| compound | space group | functional | result |
|---|---|---|---|
| RbCu2SbBr6 | R-3 | r2SCAN+rVV10 | V_zz at the Rb nucleus -2.72 ×10²¹ V/m²; rubidium electric field gradient (EFG) asymmetry parameter 0.00; Rb quadrupolar coupling magnitude 8.79 MHz; highest Rb NQR frequency 4.39 MHz; V_zz at the Cu nucleus 8.88 ×10²¹ V/m²; copper electric field gradient (EFG) asymmetry parameter 0.00 |
| lead gadolinium silver selenide (PbGdAgSe3) | P21/m | r2SCAN+rVV10 | V_zz at the Ag nucleus 4.09 ×10²¹ V/m²; silver electric field gradient (EFG) asymmetry parameter 0.99; V_zz at the Pb nucleus 9.27 ×10²¹ V/m²; lead electric field gradient (EFG) asymmetry parameter 0.58; V_zz at the Gd nucleus -2.97 ×10²¹ V/m²; gadolinium electric field gradient (EFG) asymmetry parameter 0.85 |